crystal & symmetry & case & theory & oxygen adsorption energy calculated with the RPBE functional [eV] \\
\hline
V$_3$SiC$_2$ & P6$_3$/mmc, No. 194 & (10-10) facet, slab: large & RPBE & -0.946 \\